DFT results

Cu1 F4 Sr1 (No. 140) by HSE06 -> calculated gap between filled and empty levels 5.251 eV, largest spin moment on one atom 0.805 μB
Al1 Co1 Mn2 (No. 216), tin substitutional on cobalt (Sn_Co), 1/8 substitution by HSE06 -> calculated gap between filled and empty levels 0.000 eV
Pb2 Se1 Te1 (No. 10), antimony substitutional on selenium (Sb_Se) (site 2 of 2), 1/6 substitution by HSE06 -> calculated gap between filled and empty levels 0.000 eV
Cd4 Hg3 Te7 (No. 8), arsenic substitutional on tellurium (As_Te) (site 1 of 7), 1/21 substitution by r2SCAN -> calculated gap between filled and empty levels 0.000 eV
O6 Ru2 Sr1 (No. 162), cesium substitutional on strontium (Cs_Sr), 25% Cs doping by AM05 -> calculated gap between filled and empty levels 0.000 eV
As11 In14 Sb2 Sn1 (No. 1) by LDA -> calculated gap between filled and empty levels 0.000 eV
As1 B5 Ga2 N6 (No. 8), cadmium substitutional on gallium (Cd_Ga) (3-fold site), 1/6 substitution by HSE06 (remark: doubtful: a missing or small moment may come from starting with too little spin, or none) -> calculated gap between filled and empty levels 0.000 eV
Cd2 S1 Te1 (No. 160), neutral interstitial copper (Cu_i), 48-atom supercell by LDA -> calculated gap between filled and empty levels 0.000 eV